First-principles data

PET-MAD-S 1.6+D3(BJ) (machine-learned potential) gives SnPt2Se6 (C2/m) a unit cell volume of 421.6 Å³ and a number of atoms in the cell of 18.
LDA predicts that tetragonal Sr2Pt4Si3 (I-4m2) has a conventional cell volume (18 atoms) of 334.3 Å³.
WC predicts that trigonal Ca2MgH6 (P-3m1) has a volume of the unit cell of 90.55 Å³, a number of atoms in the cell of 9 and a volume per atom of 10.06 Å³.
r²SCAN+U gives monoclinic Cd2FeOCl5 (P2/m) a unit cell volume (18 atoms) of 493.2 Å³ and a volume per atom of 27.40 Å³.